r²SCAN run on SrCaGe (Pnma) finished: calculated density = 3.58 g/cc, E_compound − E_competing phases = 98 meV atom⁻¹, cohesive energy (E_coh) = 3.22 eV atom⁻¹
r2SCAN+rVV10 run on Al2TeS2 (Imm2, orthorhombic) finished: calculated density = 3.32 g/cc, cohesive energy (E_coh) = 4.18 eV atom⁻¹
PBE run on lithium yttrium nickel silicide Li2YNiSi2 (Cmcm, orthorhombic) finished: calculated density = 3.54 g/cc, cohesive energy (E_coh) = 4.01 eV atom⁻¹, total density of states (TDOS) at EF = 0.36 per eV per atom
r²SCAN run on rubidium nickel sulfide Rb2Ni3S4 (Fmmm, orthorhombic) finished: calculated density = 3.92 g/cc, E_compound − E_competing phases = -88 meV atom⁻¹, cohesive energy (E_coh) = 3.91 eV atom⁻¹
rev-vdW-DF2 run on elemental iodine (I) (Cmcm, orthorhombic) finished: calculated density = 5.11 g/cc, E_compound − E_competing phases = -13 meV atom⁻¹; vs measured: I2 (Cmce): density 4.94 g/cm³ (293 K, given as specific gravity)
r²SCAN run on intermetallic CaIn2 (P63/mmc, hexagonal) finished: calculated density = 5.54 g/cc, E_compound − E_competing phases = -120 meV atom⁻¹, cohesive energy (E_coh) = 2.89 eV atom⁻¹, total density of states (TDOS) at EF = 0.12 per eV per atom
r²SCAN run on bismuth aluminum fluoride BiAlF6 (R-3m, rhombohedral) finished: calculated density = 6.56 g/cc, E_compound − E_competing phases = 110 meV atom⁻¹, cohesive energy (E_coh) = 4.52 eV atom⁻¹
r²SCAN run on intermetallic Ti2Nb3Tc (P4/mmm, tetragonal) finished: calculated density = 7.79 g/cc, cohesive energy (E_coh) = 5.97 eV atom⁻¹, total density of states (TDOS) at EF = 1.175 per eV per atom
r2SCAN+rVV10 run on NaLiI2 (Pna21) finished: calculated density = 3.17 g/cc, E_compound − E_competing phases = 57 meV atom⁻¹, cohesive energy (E_coh) = 2.78 eV atom⁻¹
r²SCAN run on intermetallic Zr3Rh5 (Cmcm, orthorhombic) finished: calculated density = 9.95 g/cc, E_compound − E_competing phases = -31 meV atom⁻¹, cohesive energy (E_coh) = 6.40 eV atom⁻¹, total density of states (TDOS) at EF = 0.36 per eV per atom
r²SCAN run on zirconium oxide Zr6O (C2/m, monoclinic) finished: calculated density = 6.55 g/cc, cohesive energy (E_coh) = 6.09 eV atom⁻¹, total density of states (TDOS) at EF = 0.977 per eV per atom
PBE run on Cs2NbSCl5 (I4mm, tetragonal) finished: calculated density = 3.10 g/cc, E_compound − E_competing phases = -18 meV atom⁻¹, cohesive energy (E_coh) = 3.71 eV atom⁻¹
r²SCAN run on calcium chromate(VI) (CaCrO4) (I41/amd, tetragonal) finished: calculated density = 3.17 g/cc, E_compound − E_competing phases = -173 meV atom⁻¹, cohesive energy (E_coh) = 5.35 eV atom⁻¹; vs measured: density 3.12 g/cm³
r²SCAN run on MgMo2Pt (F-43m) finished: calculated density = 10.93 g/cc, E_compound − E_competing phases = 448 meV atom⁻¹, cohesive energy (E_coh) = 4.67 eV atom⁻¹, total density of states (TDOS) at EF = 0.35 per eV per atom
r2SCAN+D4 run on lithium niobium oxide Li2NbO3 (C2/m, monoclinic) finished: calculated density = 4.53 g/cc
r²SCAN run on nickel copper phosphide Ni3CuP8 (P-1, triclinic) finished: calculated density = 4.50 g/cc, cohesive energy (E_coh) = 4.06 eV atom⁻¹, total density of states (TDOS) at EF = 0.251 per eV per atom
r²SCAN run on intermetallic FeCoPt (P-3m1, trigonal) finished: calculated density = 13.05 g/cc, E_compound − E_competing phases = 138 meV atom⁻¹, cohesive energy (E_coh) = 5.15 eV atom⁻¹, total density of states (TDOS) at EF = 0.71 per eV per atom
PBE run on intermetallic MgHf2Ga2 (P4/mbm, tetragonal) finished: calculated density = 9.09 g/cc, cohesive energy (E_coh) = 4.29 eV atom⁻¹, total density of states (TDOS) at EF = 0.38 per eV per atom
r²SCAN run on Co5Pd (P4/mmm) finished: calculated density = 9.45 g/cc, cohesive energy (E_coh) = 4.59 eV atom⁻¹, total density of states (TDOS) at EF = 0.88 per eV per atom
r²SCAN run on titanium indium carbide Ti4InC3 (R-3m, rhombohedral) finished: calculated density = 5.65 g/cc, E_compound − E_competing phases = 13 meV atom⁻¹, cohesive energy (E_coh) = 6.40 eV atom⁻¹, total density of states (TDOS) at EF = 0.26 per eV per atom
r2SCAN+U run on nickel gallium oxide Ni2Ga2O5 (C2/m, monoclinic) finished: calculated density = 6.23 g/cc, E_compound − E_competing phases = 41 meV atom⁻¹
r2SCAN+rVV10 run on thallium barium telluride Tl2BaTe2 (R-3m, rhombohedral) finished: calculated density = 6.97 g/cc, cohesive energy (E_coh) = 3.42 eV atom⁻¹
r²SCAN run on potassium indium phosphide K3InP2 (Ibam, orthorhombic) finished: calculated density = 2.58 g/cc, cohesive energy (E_coh) = 2.49 eV atom⁻¹; vs measured: density 2.58 g/cm³ (orthorhombic, X-ray density)
r²SCAN run on Nb6GaSn (Pm-3) finished: calculated density = 8.63 g/cc, E_compound − E_competing phases = 38 meV atom⁻¹, cohesive energy (E_coh) = 5.80 eV atom⁻¹, total density of states (TDOS) at EF = 1.16 per eV per atom